DFT results

r2SCAN+rVV10 predicts that Sc4SbTe4 (I4/m) has a surface energy for the energetically favored orientation and termination of 0.46 J m-2 and a WF of the most easily formed facet in its most stable termination of 4.00 eV. r2SCAN predicts that ordered CuGa0.75Al0.25Se2 (P-4) has an average volume per atom of 21.8 Å³ per atom. PET-OMAD-S (machine-learned potential) gives Sr3In2Ge4 (C2/m) a polycrystalline shear modulus in the Voigt-Reuss-Hill approximation of 23.60 GPa, a polycrystalline Young's modulus (Hill) of 59.85 GPa, a ν (Hill average) of 0.268, a longitudinal acoustic velocity (polycrystalline average) of 3.662 km/s, an aggregate shear-wave velocity V_S of 2.062 km/s and a θ_D^el of 230.5 K. PBEsol gives YTi4Mn5 (P4/mmm) an electronic density of states near the Fermi level (within about 0.2 eV) of 1.067 states/eV per atom, a spin polarization P close to the Fermi level of -55.06 % and a maximum local spin moment of 1.582 Bohr magnetons.